According to r²SCAN+rVV10, C15H18ClNO4S (P21) has an electron effective mass m_n* (density of states) of 7.5 m₀, a conduction-band effective DOS at 300 K of 5.1e+20 per cm³, a CB1–CB2 separation of 0.00 eV, a hole mass of 9.8 m₀, a DOS effective mass m*_DOS (holes) of 8.1 m₀ and a N_v at 300 K of 5.8e+20 per cm³. According to r²SCAN+rVV10, Cd(C₂H₆OS)₂(SCN)₂ (P1̄, no. 2) has an electron effective mass m_n* (density of states) of 5.5 m₀, a conduction-band effective DOS at 300 K of 3.2e+20 per cm³, a CB1–CB2 separation of 0.17 eV, a hole mass of 4.4 m₀, a DOS effective mass m*_DOS (holes) of 5.9 m₀ and a N_v at 300 K of 3.6e+20 per cm³. At the DFT (r2SCAN) level, Ni₂MnMoP₄ (Pmm2, no. 25) shows a d(log moment)/d(log volume) of 3.28 and an inverse volume compressibility of 163 GPa. At the PET-MAD-S 1.6 (machine-learned potential) level, a substitutional silver impurity in bcc Mo (1 of 32 replaced) shows a substitutional energy of 1.96 eV. At the DFT (r2SCAN) level, ScIrRhSi2 (I-4m2) shows a mean atomic volume of 15.5 A^3/atom. According to DFT (r2SCAN), Co₄FeTi₃ (P4/mmm, no. 123) has a m(Fe) of 3.16 μB. At the hybrid DFT (HSE06) level, the (001) facet of Sn₂Se₃ (Pnma, no. 62) (outermost layer Se, subsurface Sn, from the bulk band edges) shows a surface ionisation energy of 5.33 eV. According to r²SCAN+rVV10, CdGdCsS₃ (Cmcm, no. 63) has a mean Cs Bader volume of 37.4 Å^3, a mean Gd Bader volume of 16.7 Å^3, a mean Cd Bader volume of 18.7 Å^3 and a mean S Bader volume of 32.8 Å^3.